Simulation summary

r2SCAN predicts that Sc<sub>2</sub>Ge [P4/nmm] has a G of 60.1 GPa, a Young's modulus E of 145 GPa, a Poisson's ratio (μ) of 0.21, a mass density of 4.36 g cm⁻³, a bulk modulus (K) of 82.3 GPa and a universal anisotropic index of 0.25.